Calculated properties

[N12] monoclinic PbCd3Se2Te2 (Cm), P_Se defect (4-fold site), on 1 of 8 sublattice sites (remark: doubtful): net spin moment of the cell = 0.333 μB, largest spin moment on one atom = 0.039 μB
[r2SCAN meta-GGA] tetragonal Ba3Fe2O5Te (P4/mmm), N_O defect (site 2 of 2), on 1 of 15 sublattice sites (remark: not the ground state): net spin moment of the cell = 28.83 μB, largest spin moment on one atom = 3.851 μB
[DFT-LDA] tetragonal Ga2Te5 (digallium pentatelluride) (I4/m), Ta_Te defect (3-fold site), on 1 of 20 sublattice sites (remark: doubtful): net spin moment of the cell = 0.403 μB, largest spin moment on one atom = 0.156 μB
[DFT (PBEsol)] cubic UNi4Sn (F-43m), Ni_Sn^0 defect, supercell of 24 atoms (remark: doubtful): net spin moment of the cell = 0.002 μB
[r2SCAN meta-GGA] GeAs2, neutral As vacancy (site 4 of 4) in a sheet, 48-atom cell: net spin moment of the cell = 1 μB, largest spin moment on one atom = 0.231 μB
[HSE06 hybrid DFT] cubic VAl12 (Im-3), Vac_Al^0 defect, supercell of 52 atoms (remark: doubtful): net spin moment of the cell = 7.703 μB
[DFT (PBEsol)] scheelite lutetium(III) phosphate, Mg_Lu defect, on 1 of 4 sublattice sites: net spin moment of the cell = 1 μB, largest spin moment on one atom = 0.075 μB
[TASK] trigonal K3DyV2O8 (P-3m1), P_O defect (2-fold site), doped with 12.5% phosphorus (remark: not the ground state): net spin moment of the cell = 6 μB, largest spin moment on one atom = 4.953 μB
[HISS] trigonal Co4NiCu (P3m1) (remark: doubtful: the run may have ended in a false, metastable or unconverged electronic or spin state): net spin moment of the cell = 52.01 μB, largest spin moment on one atom = 2.139 μB
[DFT (PBEsol)] hexagonal gallium mononitride, Au_Ga defect, doped with 5.56% gold: net spin moment of the cell = 2 μB, largest spin moment on one atom = 0.475 μB
[r²SCAN+D3(BJ)] trigonal HfZrPtS6 (P3m1), N_S defect (site 5 of 6), on 1 of 24 sublattice sites: net spin moment of the cell = 1 μB, largest spin moment on one atom = 0.751 μB
[r2SCAN meta-GGA] In5Al3P3As5 (Pm), neutral P vacancy (next to 1 Al and 3 In), 32-atom cell (remark: doubtful): net spin moment of the cell = 0.333 μB, largest spin moment on one atom = 0.037 μB
[DFT (PBEsol)] cubic CaF2 (calcium difluoride) (Fm-3m), Cu_Ca defect, on 1 of 8 sublattice sites: net spin moment of the cell = 1 μB, largest spin moment on one atom = 0.725 μB
[r2SCAN meta-GGA] kesterite Cu2ZnGeTe4, Cu-site vanadium (site 2 of 2), on 1 of 8 sublattice sites (remark: doubtful: the moment doesn't fit the electron count, so bands are partly filled on this k-mesh): net spin moment of the cell = 2.61 μB, largest spin moment on one atom = 2.320 μB